Simulation summary

Sr2BN2I (R-3m) by BLYP (remark: doubtful) => harmonic average of the effective mass of holes over crystal directions 3.710 mₑ
La2ON (R-3m) by phonons alone in PBEsol, at 300 K => electron MFP at 300 K 8.6 nm
ZnPt3O6 (Cmmm) by DFT-r2SCAN => volumetric mass density 11.06 g/cm3, energy relative to competing phases -33 meV atom⁻¹, E_coh 4.41 eV per atom
Rb2Al2Se3S (Cm) by DFT-r2SCAN => ε∞ (r2SCAN) 3.60
Ra2YInO5 (P2_1/m) by DFT-HSE06 => calculated smallest valence-to-conduction band separation at the same k-point 3.48 eV
WNiB2 (Pnma) by DFT-r2SCAN => volume per atom 9.1 Å3/atom
K2Sr(O2)2 (I-42d) by DFT-r2SCAN => volumetric mass density 3.01 g/cm3, E_coh 3.64 eV per atom
KTlFe2O4 (R-3) by DFT-r2SCAN => formation energy -1.57 eV per atom
CuNiMnIn (P4/nmm), 1 + 1 superlattice by revPBE (remark: doubtful: it includes the strain energy of another functional's geometry) => formation energy 0.01 eV per atom
Zn2ZrTiN4 (010) surface (Pc) by HSE06, with the vacuum from r2SCAN+rVV10 => surface ionization energy I from DFT-HSE06 5.18 eV, depth of the HSE06 conduction band edge below the vacuum level at the most stable surface 2.50 eV
TiCoIr2 (P4mm) by DFT-PBEsol => calculated energy gap 0.00 eV
Be2Mo3N4 (P-3m1) by DFT-PBE => calculated energy gap 0.00 eV
NaIrPbH6 (F-43m) by DFT-r2SCAN => volumetric mass density 6.94 g/cm3, energy relative to competing phases -42 meV atom⁻¹, E_coh 3.00 eV per atom
KRuRhSb2 (P4/nmm) by DFT-r2SCAN => shear modulus 19 GPa, elastic modulus 48 GPa
KFeBr3 (Pnma) by r2SCAN+rVV10 => volumetric mass density 4.13 g/cm3, energy relative to competing phases -24 meV atom⁻¹, E_coh 3.30 eV per atom
LiAgAl2Te4 (I-42m) by r2SCAN+rVV10 => calculated energy gap 1.65 eV
delta-tungsten mononitride by DFT-r2SCAN => bulk resistivity × MFP, basal plane 5.346 10⁻¹⁶ Ω m², c-axis resistivity scaling figure of merit (ρ0λ) 5.049 10⁻¹⁶ Ω m²
TaTiW2 (P4/mmm) by DFT-r2SCAN => formation energy 0.01 eV per atom
HfTi2N3I3 (Pmmn) by r2SCAN+rVV10 => volumetric mass density 5.88 g/cm3, energy relative to competing phases 13 meV atom⁻¹, E_coh 5.39 eV per atom
Ca3Hg (Pnma) by DFT-PBE => volumetric mass density 3.75 g/cm3, energy relative to competing phases -1 meV atom⁻¹, E_coh 1.79 eV per atom, DOS at EF 1.01 per eV per atom
AsPH4Cl2 (Cm) by r2SCAN+D4 => volumetric mass density 2.19 g/cm3, energy relative to competing phases 110 meV atom⁻¹
Ac2Cu2O5 (Pmmm) by DFT-HSE06 => calculated energy gap 2.75 eV
antiperovskite Cr3GaN (Pm-3m), +3% uniaxial strain along [111] by PET-OMAD-S (machine-learned potential) => strain energy 7.152 meV atom⁻¹, σ_uniaxial (tensile > 0) 7.020 GPa
LaH4 (lanthanum tetrahydride) (I4/mmm) by r2SCAN+rVV10 => formation energy -0.31 eV per atom
Mn2ZnAs2 (P-4m2) by DFT-HSE06 => calculated smallest valence-to-conduction band separation at the same k-point 1.22 eV
NaGaSn (P-6m2) by DFT-r2SCAN => volumetric mass density 5.04 g/cm3, E_coh 2.63 eV per atom, DOS at EF 0.05 per eV per atom
RbTaCl6 (C2/c) by r2SCAN+rVV10 => calculated smallest valence-to-conduction band separation at the same k-point 3.09 eV
Hg3SnF6 (P-1) by DFT-HSE06 => calculated smallest valence-to-conduction band separation at the same k-point 2.85 eV
langasite-type BNGS by DFT-r2SCAN => net magnetic moment μ 0.00 μ_B/atom
TiVAlN (P-3m1) by DFT-r2SCAN => shear modulus 137 GPa, elastic modulus 328 GPa
SrIrO3 (R-3c) by DFT-r2SCAN => shear modulus 63.9 GPa, elastic modulus 172 GPa
NaLaTi2O6 (sodium lanthanum titanate) (P4/mmm) by vdW-DF-C09 => formation energy -3.37 eV per atom